Calculated properties

monoclinic Mn₃NbO₈ (Cc, #9) / r2SCAN+U / ⟨V_Bader⟩(Mn) 7.1 Å3 / ⟨V_Bader⟩(Nb) 9.2 Å3 / ⟨V_Bader⟩(O) 12.9 Å3
cubic CaIn₅O₈ (F4̄3m, #216) / r²SCAN / Tc with μ* = 0.10 16 K / Tc with μ* = 0.16 11 K
monoclinic ZnAuF₆ (P2₁/c, #14), at 300 kelvin / r²SCAN / lattice contribution to the thermal conductivity 3.8 W/mK / lattice thermal conductivity κ_pure of isotopically pure material 3.8 W/mK / lattice thermal conductivity of a polycrystal with 100 nm grains 3.1 W/mK / phonon thermal diffusivity 1.4 mm²/s / volumetric heat capacity at constant volume 2.64 MJ/(m³ K) / mode-heat-capacity-weighted average anharmonic linewidth as a percentage of frequency 4.4
rhombohedral LaAlO3 (R-3c), Mg on Al's site next to Si on Al's site / HSE (remark: a level of Mg_Al–Si_Al may be missing) / net spin moment at charge +2 2 μB / net spin moment at charge +1 1 μB / net spin moment at charge 0 0 μB
cubic TiMnRhSi (F4̄3m, #216) / PET-OMat-S (machine-learned potential) / lowest optical phonon frequency at Γ (imaginary shown as negative) 262.1 cm⁻¹
HfZr4C4O (I4/mmm) / GGA-PBEsol / ΔHf -1.31 eV per atom
monoclinic Cu₂SiSe₃ (Cc, #9) / HSEsol / calculated direct band gap 1.52 eV / density 5.35 g/cm3 / E_compound − E_competing phases -21 meV/atom; vs measured: density = 5.237 g/cm³ (β, monoclinic, X-ray density)
(100)-oriented monoclinic AgZn₂AuO₄ surface (C2/m, #12) / r²SCAN / surface formation energy 0.73 J/m^2
cubic LiMg₂Rh (Fm3̄m, #225) / r²SCAN / absorption cross section per particle volume (C_abs/V) for a small sphere immersed in water, 400 to 700 nm 24 μm²/μm³ / absorption cross section per particle volume (C_abs/V) for a small sphere immersed in water, 700 to 1350 nm 4.9 μm²/μm³
hexagonal Rb₂ThAu₆ (P6̄2m, #189) / HSE / calculated band gap Eg 0.74 eV
orthorhombic YIn (Cmcm, #63) / r²SCAN / stiffness coefficient c44 31.3 GPa / stiffness coefficient c55 62.9 GPa / stiffness coefficient c66 27.6 GPa
RbCeSeS (R3m) / r2SCAN+rVV10 / density of states effective mass for electrons 9.7 m0 / CB effective density of states at 300 K 7.5e+20 cm⁻³ / gap to the next-higher conduction band in the same spin channel 0.03 eV / E_CBM(opposite spin) − E_CBM 0.16 eV / hole eff. mass 41 m0 / hole density-of-states effective mass 22 m0
rhombohedral ordered CdTe₀.₈S₀.₂ (R3m, #160), hole transport / r2SCAN+SOC (remark: The undoped crystal's own electrons and holes change the coefficient by 10 μV/K or more up to 10¹⁸ per cm³ at 600 K and up to 10¹⁹ at 900 K, and the second set's often at heavier doping and lower temperature too. Those values hang on the gap, and on giving electrons and holes the same relaxation time. r2SCAN usually makes a gap too narrow. HSE06 gives these bands a gap of 0.84 eV) / (S²σ/τ)_max at T = 300 K subject to abs(S) ≥ 100 μV/K 2.4 ×10¹⁰ W/(m K² s) / (S²σ/τ)_max at T = 900 K subject to abs(S) ≥ 100 μV/K 20 ×10¹⁰ W/(m K² s)
orthorhombic RhPtZnGa (Pmmm, #47) / GGA-PBEsol / volume 13.7 Å3/atom
YMnCo4 (F-43m) / r²SCAN / occupation n_4d per Y atom 2.6 / band center ε_4d − EF of occupied Y states -2.71 eV / occupation n_3d per Mn atom 5.6 / band center ε_3d − EF of occupied Mn states -2.88 eV / occupation n_3d per Co atom 7.8 / band center ε_3d − EF of occupied Co states -2.66 eV
rhombohedral MgSnTe₂ (R3̄m, #166), electrons as charge carriers / r2SCAN+SOC (remark: The undoped crystal's own electrons and holes change the coefficient by 10 μV/K or more up to 10²⁰ per cm³ at 300 K, up to 10²⁰ at 600 K and up to 10²⁰ at 900 K, and the second set's often at heavier doping and lower temperature too. Those values hang on the overlap, and on giving electrons and holes the same relaxation time. r2SCAN can close a real gap. HSE06 gives these bands no gap) / peak thermoelectric power factor per relaxation time at 300 K 16 ×10¹⁰ W/(m K² s) / peak thermoelectric power factor per relaxation time at 600 K 51 ×10¹⁰ W/(m K² s) / peak thermoelectric power factor per relaxation time at 900 K 93 ×10¹⁰ W/(m K² s)